Simulation summary

r²SCAN predicts that B2 C1 Ni2 Th1 (space group I4/mmm) has a D(E$_{F}$) with spin-orbit interaction of 0.53 per eV per atom. r²SCAN+rVV10 gives BaCaIr2Si2 (space group P4mm) a D(E$_{F}$) with spin-orbit interaction of 0.46 per eV per atom.